First-principles data

When Rb₂TeO₃ (rubidium tellurite) [P3̄] is calculated with diffusion Monte Carlo on cohesion (with LDA's fixed nodes, against r2SCAN), the cohesive energy correction ΔE_coh from diffusion quantum Monte Carlo is -0.12 eV/atom.